DFT results

r²SCAN run on Na2VOF5 (P1) finished: energy spacing of the two uppermost valence bands = 0.08 eV
r²SCAN run on Na2CuP4O12 (C2/c) finished: CBM effective mass = 31.00 m_e
r2SCAN+rVV10 run on Ba3In2As4 (C2/c), for T = 600 K finished: lattice thermal conductivity along the a axis = 0.65 W m⁻¹ K⁻¹, lattice thermal conductivity along the b axis = 0.65 W m⁻¹ K⁻¹, κ_lat (c axis) = 0.52 W m⁻¹ K⁻¹
r²SCAN run on Cs2I3O8(IO3) (P6_3) finished: closest I–O contact distance = 1.79 Å, closest Cs–O contact distance = 3.18 Å
r²SCAN run on Pd7Ga2O10 (P2/m) finished: atomic volume = 12 A^3/atom
HSE06 run on InGaZnO4 (P2/m), nitrogen–tin complex (N(O)–Sn(In)), chemically ordered alloy (remark: N_O–Sn_In(+5) may not be converged; shallow levels aren't counted) finished: highest stable charge state q_max = 5 e
HSE06 run on AcHgH2F8 (P-1) finished: highest Hg on-site moment magnitude within atom-centered spheres = 0.33 Bohr magnetons, highest F on-site moment magnitude within atom-centered spheres = 0.17 Bohr magnetons
r2SCAN+rVV10 run on Ni2Cu2Zn (R-3m) finished: formation energy per atom = 0.0 eV per atom
r2SCAN+rVV10 run on Ba6RhAs2Cl3 (C2/m) finished: Vzz(Rh) = 0.53 ×10²¹ V/m², rhodium electric field gradient (EFG) asymmetry parameter = 0.58, Vzz(As) = 4.05 ×10²¹ V/m², arsenic electric field gradient (EFG) asymmetry parameter = 0.01, magnitude of CQ(As) = 30.5 MHz, highest pure quadrupole resonance frequency of arsenic = 15.2 MHz
r2SCAN with HSE06 band edges run on ordered Cd0.2Zn0.8S (P3m1), lithium-on-zinc substitution (Li(Zn)), 1b position, fractional coordinates 1/3, 2/3, 0.1 (remark: further charges may be stable) finished: (0/-1) defect level above the top of the valence band = 0.17 eV, (0/-1) defect level below the bottom of the conduction band = 2.39 eV
PET-OMat-S (machine-learned potential) run on V2Pd2GeSi (Pmc21) finished: compression modulus = 144 GPa
r²SCAN run on Li2AgPO4 (I-42m) finished: basal-plane hole effective mass = 1.2 m_e, c-axis hole mass mh,c = 12 m_e
r2SCAN+U run on MnRh2O4 (P2/m) finished: calculated minimum direct band gap = 1.11 eV
r²SCAN run on Sc2Zn4AlGa3 (C222) finished: lowest optical-branch frequency at the BZ center (negative for an imaginary mode) = 28.39 1/cm
r2SCAN+rVV10 run on Ga0.633Au0.367Sb (F-43m), random alloy finished: formation energy per atom = 0.0 eV per atom
r²SCAN run on K5Li2EuF10 (Pnma) finished: calculated minimum direct band gap = 1.02 eV
r²SCAN run on Ca2CuIrN2 (Pmmm) (remark: metallic, and in good metals electrons carry most of the heat) finished: ratio of bulk modulus to shear modulus = 2.05, vl = 5.48 km/s, transverse speed of sound = 2.98 km/s, average sound velocity = 3.33 km/s, Debye characteristic temperature = 393 K, minimum phonon thermal conductivity = 1.0 W m⁻¹ K⁻¹
r2SCAN with HSE06 band edges run on monoclinic double perovskite Sr2InNbO6, magnesium-on-indium substitution (Mg(In)), at the defect's most favorable μ limit (remark: further charges may be stable) finished: formation energy in the +2 charge state with the Fermi level at the valence band maximum = -0.54 eV, formation energy in the -1 charge state with the Fermi level at the valence band maximum = 2.10 eV
r2SCAN+U run on MgCr3(SO4)6 (R3) finished: compression modulus = 59 GPa
PBEsol run on Hf2TiNi (P4/mmm) (remark: without LO-TO splitting) finished: highest Γ-point phonon frequency = 237 1/cm
r²SCAN run on Hf3Fe2Ag (P4/mmm) finished: atomic volume = 17 A^3/atom
a dielectric-dependent hybrid+SOC run on BaSn0.5Ti0.5O3/PbZr0.75Sn0.25O3 on BaSn0.5Ti0.5O3(001) finished: valence band offset (BaSn0.5Ti0.5O3 relative to PbZr0.75Sn0.25O3) = -0.921 eV, calculated Eg(BaSn0.5Ti0.5O3) = 4.799 eV, calculated Eg(PbZr0.75Sn0.25O3) = 3.507 eV
r²SCAN run on LiCeSbO (P4/nmm) finished: density of states at the Fermi level = 0.58 per eV per atom
r²SCAN run on Ti4Mn2In5 (P2/m) finished: ρλ product along the least favorable axis = 113 ×10⁻¹⁶ Ω m²
r²SCAN run on SmZrF7 (P21), at 300 K finished: lattice thermal conductivity along the a axis = 0.99 W m⁻¹ K⁻¹, lattice thermal conductivity along the b axis = 1.1 W m⁻¹ K⁻¹, κ_lat (c axis) = 0.89 W m⁻¹ K⁻¹
r²SCAN run on Co2PtNi(100) surface (I4/mmm), 5.4 Å slab finished: average nearest-neighbor distance = 2.513 Å, vertical distance between the film's topmost and bottommost nuclei = 3.626 Å, separation of the closest pair of atoms = 2.494 Å
r2SCAN+rVV10 run on C5H3AgBrNO3S (C2/c) finished: electron effective mass along the b axis = 2.5 m_e, effective electron mass at 5° to the a* axis = 2.6 m_e, electron effective mass at 5° from the c axis = 3.1 m_e
r2SCAN+rVV10 on a learned potential's paths run on tetragonal AgInSe2, silver diffusing interstitially, ion charge: 1, path: the easiest finished: migration energy barrier = 0.05 eV
r2SCAN+rVV10 run on In(NH3)3Cl3 (P-1) finished: CBM effective mass = 0.51 m_e
HSE06 run on Ba3Yb2O5Cl2 (I4/mmm) finished: calculated minimum direct band gap = 4.94 eV
PBEsol run on Cr2O (P-3m1), at the lattice parameters of V2O finished: calculated energy gap = 0.0 eV
GFN1-xTB (tight binding) run on white tin (Sn), under uniaxial strain of +1% in the [001] direction finished: lowest optical-branch frequency at the BZ center (negative for an imaginary mode) = -56.63 1/cm